Computed values

formula, space group, case, functional, remark, result, experiment
Al2Au8Cu3, Cmmm, -, DFT (r2SCAN), -, convex hull distance ΔE_hull 60 meV per atom; E_coh 3.68 eV atom⁻¹; density of states at the Fermi level 0.32 per eV per atom; unrenormalized Sommerfeld coefficient γ0 9.8 mJ/(mol K²); D_calc 13.65 g/cm³; formation energy with SOC -0.135 eV atom⁻¹, -
Ga2Pd4Mg3, P-3m1, -, DFT (r2SCAN), -, convex hull distance ΔE_hull 35 meV per atom; E_coh 3.66 eV atom⁻¹; density of states at the Fermi level 0.36 per eV per atom; unrenormalized Sommerfeld coefficient γ0 7.56 mJ/(mol K²); D_calc 7.64 g/cm³, -
AcAgPb, P63mc, -, DFT (r2SCAN), -, convex hull distance ΔE_hull 0.0 meV per atom; E_coh 3.66 eV atom⁻¹; density of states at the Fermi level 0.10 per eV per atom; unrenormalized Sommerfeld coefficient γ0 0.69 mJ/(mol K²); D_calc 9.97 g/cm³; formation energy with SOC -0.606 eV atom⁻¹, -
SiSe2 (silicon diselenide), I-42d, -, DFT (r2SCAN), -, coefficient of linear expansion at 300 K averaged over the three principal axes 10.27 ppm/K; overall Grueneisen parameter (T = 300 K) 0.523; heat capacity at constant pressure (300 K) 66.69 J/(mol K); 298.15 K entropy 96.18 J/(mol K), SiSe2 (phase not stated): standard entropy 94 J/(mol K) (298 K)
Ni6Fe2V, C2/m, -, DFT (r2SCAN), -, convex hull distance ΔE_hull 71 meV per atom; E_coh 4.75 eV atom⁻¹; density of states at the Fermi level 0.76 per eV per atom; unrenormalized Sommerfeld coefficient γ0 16.02 mJ/(mol K²); D_calc 8.58 g/cm³, -
Ag2Mg3Sc4, C2/m, -, DFT (r2SCAN), -, convex hull distance ΔE_hull 98 meV per atom; E_coh 3.04 eV atom⁻¹; density of states at the Fermi level 0.69 per eV per atom; unrenormalized Sommerfeld coefficient γ0 14.67 mJ/(mol K²); D_calc 3.96 g/cm³, -
Rh2TaTi3, P4/mmm, -, DFT (r2SCAN), -, convex hull distance ΔE_hull 39 meV per atom; E_coh 6.06 eV atom⁻¹; density of states at the Fermi level 0.67 per eV per atom; unrenormalized Sommerfeld coefficient γ0 9.54 mJ/(mol K²); D_calc 9.43 g/cm³; formation energy with SOC -0.579 eV atom⁻¹, -
AlCo10B3, Fm-3m, -, DFT (r2SCAN), -, convex hull distance ΔE_hull 65 meV per atom; E_coh 5.09 eV atom⁻¹; density of states at the Fermi level 0.92 per eV per atom; unrenormalized Sommerfeld coefficient γ0 30.5 mJ/(mol K²); D_calc 7.79 g/cm³, -
MoNiRu2, P4/mmm, -, DFT (r2SCAN), -, convex hull distance ΔE_hull 49 meV per atom; E_coh 5.72 eV atom⁻¹; density of states at the Fermi level 0.56 per eV per atom; unrenormalized Sommerfeld coefficient γ0 5.28 mJ/(mol K²); D_calc 11.2 g/cm³, -
WCr3, Cmcm, -, DFT (r2SCAN), -, convex hull distance ΔE_hull 135 meV per atom; E_coh 4.47 eV atom⁻¹; density of states at the Fermi level 0.21 per eV per atom; unrenormalized Sommerfeld coefficient γ0 1.96 mJ/(mol K²); D_calc 10.56 g/cm³; formation energy with SOC 0.142 eV atom⁻¹, -
TiAu2Cu, P4/mmm, -, PBEsol+DMFT, -, electronic specific heat coefficient 11.544 mJ/(mol K²), -
PtRhFeV, Pmmm, -0.5% uniaxial deformation along [001], PBEsol+DMFT, -, electronic specific heat coefficient 30.364 mJ/(mol K²), -
GaZn2NiLa, Imm2, -, DFT (r2SCAN), -, convex hull distance ΔE_hull 67 meV per atom; E_coh 3.30 eV atom⁻¹; density of states at the Fermi level 0.79 per eV per atom; unrenormalized Sommerfeld coefficient γ0 9.35 mJ/(mol K²); D_calc 7.18 g/cm³, -
Al5PdFe4, P4/mmm, -, PBEsol+DMFT, -, electronic specific heat coefficient 40.90 mJ/(mol K²), -
WV4C4, I4/m, -, PBEsol+DMFT, -, electronic specific heat coefficient 11.763 mJ/(mol K²), -
EuCu(SeO3)2, C2/c, -, r2SCAN+U, -, convex hull distance ΔE_hull 1 meV per atom; density of states at the Fermi level 0.67 per eV per atom; unrenormalized Sommerfeld coefficient γ0 15.8 mJ/(mol K²); D_calc 5.26 g/cm³, -
NiZnF5, C2/c, -, r2SCAN+U, -, CV at 50 K 29.4 J/(mol K); CV at 100 K 71.4 J/(mol K); CV at 200 K 122.5 J/(mol K); CV at 298 K 144.9 J/(mol K); CV at 600 K 165.9 J/(mol K); CV at 1000 K 171.5 J/(mol K), -
GaCoFeTa, F-43m, -, DFT (r2SCAN), -, convex hull distance ΔE_hull 30 meV per atom; E_coh 5.31 eV atom⁻¹; density of states at the Fermi level 0.28 per eV per atom; unrenormalized Sommerfeld coefficient γ0 2.64 mJ/(mol K²); D_calc 11.65 g/cm³; formation energy with SOC -0.261 eV atom⁻¹, -
Ga5CoCe, P4/mmm, -, DFT (r2SCAN), -, convex hull distance ΔE_hull 7 meV per atom; E_coh 3.71 eV atom⁻¹; density of states at the Fermi level 0.51 per eV per atom; unrenormalized Sommerfeld coefficient γ0 8.33 mJ/(mol K²); D_calc 7.36 g/cm³, -
CrNb4N5(100) slab, I4/m, slab thickness = 13.7 Å, PBEsol+DMFT, -, electronic specific heat coefficient 23.76 mJ/(mol K²), -
ordered La2Hf0.5Zr0.5RuAs2O2, I-42m, -, PBEsol+DMFT, -, electronic specific heat coefficient 11.080 mJ/(mol K²), -
a-SiB2.522N0.826 (density 2.611 g/cm³), -, -, r2SCAN+rVV10, a learned potential made the glass, vibrational entropy at 300 K 1.200 k_B per atom; zero-point vibrational energy 111 meV per atom, -
"NiSb2:Ag,In (2 Ag_Ni per 8 Ni sites, 8 In_Sb per 16 Sb sites)", -, -, DFT (r2SCAN), it fails the test of stability, (V_compound − V_elements)/V_elements -6.54 %; formation enthalpy -0.126 eV/atom; signed distance to the convex hull of competing phases (negative if stable) 0.097 eV/atom, -
NiZrSi, P-62m, -, PBEsol+DMFT, -, electronic specific heat coefficient 4.791 mJ/(mol K²), -
AlTi2Si3, Amm2, -, DFT (r2SCAN), -, convex hull distance ΔE_hull 7 meV per atom; E_coh 5.05 eV atom⁻¹; density of states at the Fermi level 0.33 per eV per atom; unrenormalized Sommerfeld coefficient γ0 4.62 mJ/(mol K²); D_calc 3.94 g/cm³, -
NpY5N6, C2/m, -, DFT (r2SCAN), -, convex hull distance ΔE_hull 0.0 meV per atom; E_coh 6.38 eV atom⁻¹; density of states at the Fermi level 0.18 per eV per atom; unrenormalized Sommerfeld coefficient γ0 5.2 mJ/(mol K²); D_calc 7.21 g/cm³; formation energy with SOC -1.907 eV atom⁻¹, -
Pd3Ge2, Cmcm, -, DFT (r2SCAN), -, convex hull distance ΔE_hull 40 meV per atom; E_coh 4.45 eV atom⁻¹; density of states at the Fermi level 0.29 per eV per atom; unrenormalized Sommerfeld coefficient γ0 3.45 mJ/(mol K²); D_calc 9.75 g/cm³, -
"a-Sn–In–Ga–O (17.2 at.% Sn, 14.6 at.% In, 4.8 at.% Ga and 63.4 at.% O)", -, -, r2SCAN+rVV10, a learned potential made the glass, vibrational entropy at 300 K 2.49 k_B per atom; zero-point vibrational energy 65.9 meV per atom, -
Ba2SrIr2O9, P63/mmc, -, "a learned potential, harmonic, at constant volume, without any electrons' part, on a structure that the potential relaxed and DFT didn't", -, harmonic phonon heat capacity at 298 K calculated with a machine-learned potential 279 J/(mol K), -
Fe2AsTe3, Pm, -, DFT (r2SCAN), -, convex hull distance ΔE_hull 67 meV per atom; E_coh 3.20 eV atom⁻¹; density of states at the Fermi level 0.18 per eV per atom; unrenormalized Sommerfeld coefficient γ0 2.52 mJ/(mol K²); D_calc 7.76 g/cm³; formation energy with SOC -0.030 eV atom⁻¹, -
MgCu12Ca3O16, Fm-3, element: Mg, "r2SCAN, harmonic", -, r2SCAN first phonon gap ω_top/ω_bottom (no gap = 1) 1.06; E_ZPE (r2SCAN) 59.5 meV per atom; vibrational entropy S_vib at 298 K (r2SCAN) 637 J/(mol K); centroid of the Mg-projected phonon DOS calculated with r2SCAN 211 cm⁻¹; r²SCAN average force constant of magnesium 69 N/m; single-axis r.m.s. atomic displacement √⟨u²⟩ of Mg at T = 0 K (r2SCAN meta-GGA) 0.0595 Å, -
BiGaBa2Sb, Pmmn, -, r2SCAN+rVV10, -, convex hull distance ΔE_hull 66 meV per atom; E_coh 3.49 eV atom⁻¹; density of states at the Fermi level 0.43 per eV per atom; unrenormalized Sommerfeld coefficient γ0 5.05 mJ/(mol K²); D_calc 5.93 g/cm³; formation energy with SOC -0.932 eV atom⁻¹, -